Within r2SCAN+rVV10 and r2SCAN, Sr2SiSe4 (Ama2) is found to have a C11 of 56.6 GPa, a C12 of 18.7 GPa, a C13 of 32.0 GPa, a C22 of 52.0 GPa, a C23 of 19.3 GPa and a C33 of 73.2 GPa. CoFe(PO4)2 (P1) was studied in r2SCAN+U, where its C45 equals -5.3 GPa, its C46 equals 0.7 GPa and its C56 equals 9.5 GPa. Within r2SCAN meta-GGA, MgVRh (P4/nmm) is found to have a C11 of 262 GPa, a C12 of 56.9 GPa, a C13 of 73.0 GPa, a C33 of 85.0 GPa, a C44 of 75.2 GPa and a C66 of 65.5 GPa. Zn2GeAs3 (Cc) was studied in r2SCAN meta-GGA, where its C44 equals 12.4 GPa, its C55 equals 20.1 GPa, its C66 equals 30.1 GPa, its C15 equals 7.9 GPa, its C25 equals -7.3 GPa and its C35 equals -0.2 GPa. Ca2Mg3Si4 (C2/m) was studied in r2SCAN meta-GGA, where its C46 equals 2.0 GPa. Ba4O3F2 (C2/m) was studied in r2SCAN meta-GGA, where its C11 equals 81.8 GPa, its C12 equals 33.4 GPa, its C13 equals 42.4 GPa, its C22 equals 94.1 GPa, its C23 equals 33.6 GPa and its C33 equals 82.7 GPa. YFeGe2O7 (C2/m) was studied in r2SCAN+U, where its C44 equals 20.5 GPa, its C55 equals 58.3 GPa, its C66 equals 48.8 GPa, its C15 equals -21.7 GPa, its C25 equals -26.7 GPa and its C35 equals -10.5 GPa. Ba5SiSb2 (Pnma) was studied in r2SCAN+rVV10, where its C44 equals 21.9 GPa, its C55 equals 14.2 GPa and its C66 equals 21.4 GPa. ZnMnF4 (Pnc2) was studied in r2SCAN+U and HSE06, where its C11 equals 142 GPa, its C12 equals 86.8 GPa, its C13 equals 64.0 GPa, its C22 equals 121 GPa, its C23 equals 83.8 GPa and its C33 equals 120 GPa. Within r2SCAN+rVV10, Ca4AsBr5 (C2/m) is found to have a C44 of 18.0 GPa, a C55 of 9.4 GPa, a C66 of 15.0 GPa, a C15 of 2.4 GPa, a C25 of -2.1 GPa and a C35 of -5.4 GPa. Within r2SCAN meta-GGA, Pd4Pt3 (C2/m) is found to have a C46 of -6.0 GPa. Y5Ir2In4 (Pbam) was studied in r2SCAN meta-GGA, where its C44 equals 43.9 GPa, its C55 equals 53.9 GPa and its C66 equals 40.1 GPa. Within r2SCAN meta-GGA, NbVWMo2 (P21/m) is found to have a C46 of -24.4 GPa. rock-salt YbS (Fm-3m) was studied in r2SCAN meta-GGA, where its C11 equals 179 GPa, its C12 equals 12.1 GPa and its C44 equals 42.0 GPa. Na2Mo2O7 (Cmce) was studied in r2SCAN meta-GGA, where its C44 equals 16.6 GPa, its C55 equals 24.2 GPa and its C66 equals 27.8 GPa. Within r2SCAN+rVV10, C4H12CaO10 (P-1) is found to have a C24 of 3.1 GPa, a C25 of 1.5 GPa, a C26 of 1.2 GPa, a C34 of -1.4 GPa, a C35 of 14.5 GPa and a C36 of -0.9 GPa. Within r2SCAN meta-GGA, La3Cu4Zn7 (C2/m) is found to have a C46 of -4.8 GPa. Within r2SCAN meta-GGA, SrPdCu2Ga4 (R-3m) is found to have a C11 of 148 GPa, a C12 of 62.7 GPa, a C13 of 39.0 GPa, a C33 of 115 GPa, a C44 of 37.2 GPa and a C14 of -21.7 GPa. eta-Ti4Ni2N was studied in r2SCAN meta-GGA, where its C11 equals 335 GPa, its C12 equals 125 GPa and its C44 equals 90.8 GPa. Within r2SCAN meta-GGA, Ni8Bi8SI (P4) (remark: elastically unstable) is found to have a C16 of -0.4 GPa. Within r2SCAN meta-GGA, Sr2Ca3P4 (P21/c) is found to have a C44 of 37.8 GPa, a C55 of 35.7 GPa, a C66 of 33.9 GPa, a C15 of 7.1 GPa, a C25 of 1.7 GPa and a C35 of 0.9 GPa. Within r2SCAN+U, MnTi(PO4)2 (P21/m) is found to have a C11 of 113 GPa, a C12 of 2.8 GPa, a C13 of 47.2 GPa, a C22 of 127 GPa, a C23 of 1.5 GPa and a C33 of 133 GPa. Within r2SCAN meta-GGA, LaAs2P (Pm) is found to have a C44 of 34.9 GPa, a C55 of 37.1 GPa, a C66 of 59.3 GPa, a C15 of -6.2 GPa, a C25 of -4.5 GPa and a C35 of -9.2 GPa. LaNi4Sb2 (P42/mnm) was studied in r2SCAN meta-GGA, where its C11 equals 149 GPa, its C12 equals 92.8 GPa, its C13 equals 104 GPa, its C33 equals 184 GPa, its C44 equals 60.5 GPa and its C66 equals 63.6 GPa. Within r2SCAN meta-GGA, LiTi2(PO4)3 (R-3c) is found to have a C11 of 240 GPa, a C12 of 94.0 GPa, a C13 of 48.5 GPa, a C33 of 125 GPa, a C44 of 53.5 GPa and a C14 of -8.1 GPa. SrMn2F6 (P-31m) was studied in r2SCAN+U, where its C11 equals 104 GPa, its C12 equals 60.9 GPa, its C13 equals 55.0 GPa, its C33 equals 68.3 GPa, its C44 equals 35.5 GPa and its C15 equals 8.9 GPa. Within r2SCAN meta-GGA, CuZnRuO4 (Imma) is found to have a C11 of 266 GPa, a C12 of 117 GPa, a C13 of 141 GPa, a C22 of 294 GPa, a C23 of 120 GPa and a C33 of 216 GPa. BaAg2TiSe3S (P1) was studied in r2SCAN+rVV10, where its C11 equals 68.0 GPa, its C12 equals 27.9 GPa, its C13 equals 38.8 GPa, its C22 equals 51.6 GPa, its C23 equals 30.3 GPa and its C33 equals 59.9 GPa. Within r2SCAN meta-GGA, CaAs3 (P-1) is found to have a C45 of -6.3 GPa, a C46 of 6.4 GPa and a C56 of 2.4 GPa. NaCu(IO3)3 (P-1) was studied in r2SCAN meta-GGA, where its C11 equals 43.5 GPa, its C12 equals 16.3 GPa, its C13 equals 24.5 GPa, its C22 equals 48.3 GPa, its C23 equals 28.1 GPa and its C33 equals 65.9 GPa. Within r2SCAN meta-GGA, LaNi2Cu2 (I4/mmm) is found to have a C11 of 143 GPa, a C12 of 63.8 GPa, a C13 of 103 GPa, a C33 of 163 GPa, a C44 of 32.0 GPa and a C66 of 26.9 GPa. ZrMnGe (Pnma) was studied in r2SCAN meta-GGA, where its C44 equals 90.4 GPa, its C55 equals 87.8 GPa and its C66 equals 110 GPa.